With r2SCAN, we obtain for cubic LiCsSO4 (No. 216) a unit cell volume (28 atoms) of 475.7 Å³ and a volume per atom of 16.99 Å³. Calculations on CsMnRhCl6 (P312) with r2SCAN+U+rVV10 yield a unit cell volume (9 atoms) of 268.6 Å³. With PET-MAD-S 1.6 (machine-learned potential), we obtain for cubic TaPb2ScO6 (No. 225) a cell volume V (40 atoms) of 537.7 Å³. With PBE, we obtain for cubic Na2Cs6Te (No. 225) a unit cell volume of 3163 Å³ and a number of atoms in the cell of 36. Calculations on hexagonal Pd2FeSb2 (No. 187) with r2SCAN yield a volume of the unit cell of 92.25 Å³ and a number of atoms in the cell of 5. Calculations on monoclinic CaSrO4 (No. 5) with WC yield a cell volume V of 164.7 Å³, a number of formula units Z of 2 and a volume per atom of 13.73 Å³. With PET-OMAD-S (machine-learned potential), we obtain for trigonal SiNb2N3 (No. 164) a unit cell volume of 57.46 Å³ and a number of formula units Z of 1. Calculations on rhombohedral ordered Zr0.5Hf0.5C (No. 160) with r2SCAN+SOC yield a unit cell volume (hexagonal axes) of 387.3 Å³ and a number of atoms in the cell of 24. Calculations on Ga2NAs (P-4m2) with r2SCAN yield a volume of the unit cell (Z = 1) of 65.99 Å³. Calculations on tetragonal Ru2Sr3O7 (No. 139) with MACE-MPA-0 (machine-learned potential) yield a volume of the unit cell of 324.0 Å³ and a number of formula units Z of 2. Calculations on monoclinic BiYK2Se2S2 (No. 10) with PET-OMat-S (machine-learned potential) yield a volume of the unit cell of 230.7 Å³ and a number of atoms in the cell of 8. With SevenNet-0 (machine-learned potential), we obtain for Nb2CGa MAX phase a unit-cell volume of 118.3 Å³, a number of formula units Z of 2 and a volume per atom of 14.79 Å³. Calculations on ZrTiSe4 (R-3m) with PET-MAD-S 1.6 (machine-learned potential) yield a unit-cell volume (hexagonal axes) of 379.7 Å³, a number of formula units Z of 3 and a volume per atom of 21.09 Å³. Calculations on ZrS (P63mc) with HSE06 yield a cell volume of 85.64 Å³ and a number of atoms in the cell of 4. With PET-OMat-S (machine-learned potential), we obtain for triclinic Al2GaInP4 (No. 1) a volume of the unit cell of 177.2 Å³, a number of formula units Z of 1 and a volume per atom of 22.16 Å³. Calculations on monoclinic Ag3Au2Sc2 (No. 12) with PBEsol yield a volume of the unit cell of 246.3 Å³ and a number of atoms in the cell of 14. Calculations on monoclinic ZnRb2Sb2Te5 (No. 11) with HSEsol yield a cell volume (20 atoms) of 704.6 Å³ and a volume per atom of 35.23 Å³. Calculations on YMnRh2 (Fm-3m) with r2SCAN yield a volume of the conventional unit cell of 270.9 Å³, a number of formula units Z of 4 and a volume per atom of 16.93 Å³. With r2SCAN, we obtain for BiScS2 (R-3m) a cell volume (hexagonal axes, 12 atoms) of 296.4 Å³. Calculations on bcc Mg with rev-vdW-DF2 yield a conventional cell volume of 47.05 Å³ and a number of atoms in the cell of 2. Calculations on AlB2N3 (P3m1) with PET-OMAD-S (machine-learned potential) yield a unit cell volume (6 atoms) of 44.30 Å³ and a volume per atom of 7.383 Å³. Calculations on Ti (Fm-3m) with PBEsol yield a volume of the unit cell (4 atoms) of 66.34 Å³. With MACE-MPA-0 (machine-learned potential), we obtain for trigonal AlIr (No. 156) a unit-cell volume (8 atoms) of 115.4 Å³. Calculations on orthorhombic Zn5STe4 (No. 44) with MACE-MPA-0 (machine-learned potential) yield a conventional cell volume of 554.6 Å³ and a number of formula units Z of 2. Calculations on tetragonal HfSr2GeO6 (No. 127) with r2SCAN+rVV10 yield a unit-cell volume of 244.8 Å³, a number of atoms in the cell of 20 and a volume per atom of 12.24 Å³. With r2SCAN, we obtain for orthorhombic In2AlAg (No. 38) a volume of the conventional unit cell (Z = 2) of 175.3 Å³. Calculations on Ba2SrCa2Ge2N6 (C2/c) with r2SCANh yield a cell volume of 908.4 Å³ and a number of formula units Z of 4. With r2SCAN, we obtain for beta-AuTi3 (No. 223) a cell volume (Z = 2) of 131.4 Å³ and a volume per atom of 16.43 Å³. With PBEsol, we obtain for monoclinic Al2RuCo3 (No. 8) a volume of the unit cell of 140.6 Å³ and a number of formula units Z of 2. With HSE06, we obtain for La4MgIn3 (R-3m) a volume of the unit cell (hexagonal axes, Z = 3) of 745.8 Å³. Calculations on GeSi6C (P3m1) with PBEsol yield a unit-cell volume (Z = 1) of 142.5 Å³ and a volume per atom of 17.81 Å³. Calculations on orthorhombic Hf2BAs (No. 63) with PET-OMAD-S (machine-learned potential) yield a volume of the unit cell (Z = 4) of 251.8 Å³ and a volume per atom of 15.74 Å³.